Computed values

1T-ZrS2 (P-3m1), at 300 K
functional: r²SCAN+rVV10
κph: 12 W/m-K
isotope-pure lattice thermal conductivity (LTC): 13 W/m-K
κL at 100 nm grain size: 6.3 W/m-K
phonon thermal diffusivity: 7.6 mm²/s
heat capacity at constant volume (Cv): 1.63 MJ/(m³ K)
heat-capacity-weighted anharmonic phonon linewidth as a percentage of frequency: 3.8
measured: thermal conductivity 2.22 W/(m K)

post-perovskite calcium ruthenium trioxide, at T = 600 K
functional: DFT (r2SCAN)
κph: 8.0 W/m-K
isotope-pure lattice thermal conductivity (LTC): 8.0 W/m-K
κL at 100 nm grain size: 6.4 W/m-K
phonon thermal diffusivity: 2.3 mm²/s
heat capacity at constant volume (Cv): 3.47 MJ/(m³ K)
heat-capacity-weighted anharmonic phonon linewidth as a percentage of frequency: 2.2

Ca2(CN2)F2 (#164), at T = 600 K
functional: DFT (r2SCAN)
κph: 3.3 W/m-K
isotope-pure lattice thermal conductivity (LTC): 3.3 W/m-K
κL at 100 nm grain size: 3.0 W/m-K
phonon thermal diffusivity: 1.3 mm²/s
heat capacity at constant volume (Cv): 2.61 MJ/(m³ K)
heat-capacity-weighted anharmonic phonon linewidth as a percentage of frequency: 4.9

TiFe4Si3 (#123), at T = 600 K
functional: DFT (r2SCAN)
lattice thermal conductivity along the a axis: 21 W/m-K
phonon thermal conductivity along b: 21 W/m-K
c-axis lattice thermal conductivity: 19 W/m-K